With DFT (PBEsol), we obtain for L21 Co2MnSn a phonon-limited electrical resistivity at 300 K in the lowest-resistivity direction of 8.07 μΩ-cm, a mean current spin polarization ⟨P⟩ (e-ph scattering only) of 75 %, an abs(mean current spin polarization), e–ph scattering only of 75 % and a phonon-limited current spin polarization P, maximized over direction of 75 %.
With DFT (r2SCAN), we obtain for CaZn2(PO4)2 [P-1] (at 600 K) a lattice thermal conductivity κL of an individual 100 nm crystallite along the a axis of 1.3 W m-1 K-1, a b-axis lattice thermal conductivity of a single 100 nm grain of 1.1 W m-1 K-1 and an intragranular κ_lat along the c axis (grain size 100 nm) of 1.2 W m-1 K-1.
Calculations on La2Pd6AuB [C2/m] with DFT (r2SCAN) yield a N(EF) including spin-orbit coupling of 0.27 per eV per atom.
Calculations on AgTlS2 [R-3m] with DFT (PBEsol) yield a formation energy per atom of -0.1 eV atom⁻¹.